| Crystal | Symmetry | Theory | Bulk modulus K [GPa] |
|---|---|---|---|
| GeNi₃Zn₃ | R3̄m | GGA-PBEsol | 149 |
| Sr3GaRhO6 | R-3c | r²SCAN | 126 |
| In₂O₅Zn₂ | P3̄m1 | rev-vdW-DF2 | 78 |
| AsSbSnSr₂ | P2₁/m | r²SCAN+rVV10 | 35 |